Calculated properties

PN2F5 in P1, #1
functional: r²SCAN+D3(BJ)
volume: 15 Å³ per atom

Y4PSe2S in P2/m, #10, Cl_S, site fraction 1/4
functional: BEEF-vdW
substitution energy: 1.7 eV